According to r2SCAN+SOC, Zr2VMo3N6 in P312 has a volume of 10 Å³ per atom.